Calculated properties

Compound & Symmetry & System & Functional & Remark & Result \\
\hline
AlNb$_{4}$Ta$_{5}$ & C2/m & - & r2SCAN & - & average QTAIM atomic volume of Ta 18.8 Å³; average QTAIM atomic volume of Nb 17.2 Å³; average QTAIM atomic volume of Al 14.9 Å³ \\
TlCuBr5 & C2/c & - & r2SCAN+U+rVV10 & - & average partial charge on thallium by Bader partitioning 1.11 e; average partial charge on copper by Bader partitioning 0.77 e; average partial charge on bromine by Bader partitioning -0.38 e \\
Cs$_{6}$F$_{2}$O$_{8}$STe & F$\bar{4}$3m & - & SevenNet-l3i5 (machine-learned potential) & - & G$_{Hill}$ 9.82 GPa; Young's modulus (Voigt–Reuss–Hill average) 25.87 GPa; highest phonon frequency at q = 0 for the cell used in the calculation 1003 cm^-1; VRH Poisson's ratio 0.317; speed of sound (longitudinal, polycrystalline) 3.024 km s⁻¹; S-wave velocity of the polycrystalline material 1.564 km s⁻¹ \\
BiSb$_{3}$Te$_{6}$ & R3m & holes in the valence band & HSE06+SOC & - & thermopower S with 1e+18 carriers/cm³ at 300 K 300 μV/K; thermopower S with 1e+19 carriers/cm³ at 300 K 253 μV/K; thermopower S with 1e+20 carriers/cm³ at 300 K 101 μV/K \\
B$_{3}$CsO$_{5}$ & P2$_{1}$2$_{1}$2$_{1}$ & CB electrons & HSE06+SOC & - & thermopower S with 1e+18 carriers/cm³ at 300 K -414 μV/K; thermopower S with 1e+19 carriers/cm³ at 300 K -223 μV/K; thermopower S with 1e+20 carriers/cm³ at 300 K -74 μV/K \\
Al$_{2}$CaMgPt$_{2}$ & P$\bar{3}$m1 & - & r2SCAN & - & DOS at the Fermi level 0.41 per eV per atom \\
Al$_{2}$AsIn$_{2}$PSb$_{2}$ & Fmm2 & -2% uniaxial strain along [100] & PBEsol & - & frequency of the lowest Γ-point optical mode (negative values denote imaginary frequencies) 55.77 cm^-1 \\
C9H9N3O5 & P-1 & - & r2SCAN+rVV10 shifted to the HSE06 gap & - & energy at which direct absorption first reaches 1 per micrometre 3.34 eV; calculated excess of the optical onset over the energy gap 0.10 eV; optical absorption coefficient for vertical transitions at a wavelength of 589 nm 0.00 per μm; photovoltaic efficiency limit of a 0.5 μm film from direct optical transitions 2.1 % \\
InGaP$_{2}$(001) with a Sb overlayer & - & - & r2SCAN with HSE06 band edges & this method failed a lab check: a barrier's change between two contacts on one III–V crystal; this method failed a lab check: a barrier's change between two nitrides or other such compounds on Si or Ge & Schottky barrier height for electrons 0.87 eV; Schottky barrier height for holes 0.86 eV \\
CoGa$_{2}$S$_{4}$ & I$\bar{4}$2m & at 600 K & r2SCAN & - & lattice thermal conductivity along the a axis within a single 100 nm grain 5.0 W m⁻¹ K⁻¹; b-axis lattice thermal conductivity of a single 100 nm grain 5.0 W m⁻¹ K⁻¹; c-axis lattice thermal conductivity of a single 100 nm grain 4.0 W m⁻¹ K⁻¹ \\
orthorhombic F$_{3}$Y & Pnma & interstitial Li & r2SCAN with HSE06 band edges & further charges may be stable & (+/0) thermodynamic transition level above the valence band edge 9.05 eV; (+/0) thermodynamic transition level below the conduction band edge 1.20 eV \\
MoSe$_{2}$Te$_{6}$W$_{3}$ & P$\bar{6}$m2 & at 300 K & r2SCAN+rVV10 & - & third-order force as a percentage of the second-order force for classical thermal displacements 13; percent of heat-carrying phonon scattering due to four-phonon processes 3; 100 × κ$_{C}$/(κ$_{P}$ + κ$_{C}$) 0.00 \\